First-principles data

## In$_{7}$Np (Fm$\bar{3}$m)
DFT-r2SCAN results
electrons per atom (filled shells, In 5p): 1.7
band centre from the Fermi level (filled shells, In 5p): -3.34 eV

## hexagonal Y2O2S (P-3m1), O vacancy
r²SCAN with HSE06 band edges results
transition level above valence band (-1/-2): 4.13 eV
transition level below conduction band (-1/-2): 0.01 eV

## CrVP (P$\bar{6}$2m)
DFT-r2SCAN results
largest spin moment within a sphere: 0.39 μB

## Li$_{2}$TeIBr$_{5}$ (Cm), -2% uniaxial strain along [100]
PBEsol+D3(BJ) results
energy relative to the unstrained cell: 1.389 meV/atom
uniaxial stress, positive in tension: -0.816 GPa

## SrCuF6 (P-1)
DFT-r2SCAN results
density: 4.54 g/cm³
energy above competing phases: -5 meV/atom
cohesive energy: 3.80 eV/atom

## RuZrSi (Pnma)
DFT-r2SCAN results
mean interband ε2 from 800 to 2500 nm: 30

## BeCN$_{2}$ (Cm)
r²SCAN+rVV10 and r²SCAN results
elastic constant (C11): 38.7 GPa
elastic constant (C12): 12.8 GPa
elastic constant (C13): 62.4 GPa
elastic constant (C22): 778 GPa
elastic constant (C23): 130 GPa
elastic constant (C33): 635 GPa

## HfZrSeS5 (Pm)
DFT-HSE06 results
calculated band gap: 1.8 eV

## R-3m CuGaO2(01-12) on P63/mmc MoSe2(0001), fit 2
r²SCAN+rVV10 results
work of separation: 0.464 J/m²
shortest distance across: 3.03 Å
interface dipole: 0.0976 eV

## Sr$_{3}$BO$_{3}$P (P6$_{3}$/mmc), P-on-O antisite defect (P$_{\mathrm{O}}$), in the growth that favours it most
r²SCAN with HSE06 band edges results
remark: further charges may be stable
formation energy with Fermi level at valence band top (charge +3): 0.12 eV
formation energy with Fermi level at valence band top (charge +2): 0.65 eV
formation energy with Fermi level at valence band top (charge +1): 0.96 eV
formation energy with Fermi level at valence band top (charge 0): 2.68 eV
formation energy with Fermi level at valence band top (charge -1): 4.27 eV

## CoBa$_{2}$B$_{6}$O$_{12}$ (R$\bar{3}$)
r²SCAN+U results
remark: without LO-TO splitting
top optical phonon: 1541 cm-1

## AlAuGdLi (F$\bar{4}$3m)
r²SCAN shifted to the HSE06 gap results
direct absorption at 589 nm: 70 per μm
efficiency of an ideal solar cell 0.5 μm thick by direct absorption: 8.6 %

## In$_{2}$Cu$_{2}$TeS$_{3}$ (C2)
r²SCAN + SOC results
remark: The undoped crystal's own electrons and holes change the coefficient by 10 μV/K or more up to 10¹⁹ per cm³ at 600 K and up to 10²⁰ at 900 K, and the second set's often at heavier doping and lower temperature too. Those values, of which some even have their sign reversed, hang on the gap, and on giving electrons and holes the same relaxation time. r2SCAN usually makes a gap too narrow. HSE06 gives these bands a gap of 1.01 eV
undoped Seebeck coefficient with scattering by density of states (300 K): -513 μV/K
undoped Seebeck coefficient with scattering by density of states (600 K): -228 μV/K
undoped Seebeck coefficient with scattering by density of states (900 K): -142 μV/K

## TmTe$_{2}$ (P4/nmm)
r²SCAN+rVV10 results
unscreened plasma energy of free electrons: 5.10 eV
least unscreened plasma energy over polarisations: 0.28 eV
lowest plasmon: 16.79 eV
sunlight absorbed by an opaque piece: 52 %
daylight through a 10 nm film: 62 %
width of hyperbolic range: 1.26 eV

## C$_{4}$H$_{6}$N$_{2}$OS (P2$_{1}$2$_{1}$2$_{1}$)
r²SCAN+rVV10 shifted to the HSE06 gap results
onset of direct absorption at 1 per μm: 4.95 eV
calculated onset above band gap: 0.01 eV
onset of direct absorption at 10 per μm: 5.05 eV
direct absorption at 589 nm: 0.00 per μm
efficiency of an ideal solar cell 0.5 μm thick by direct absorption: 0.0 %

## NiRh$_{2}$Hf (P4/mmm)
DFT-PBEsol results
lowest optical phonon at the zone centre (negative if imaginary): 137.3 cm⁻¹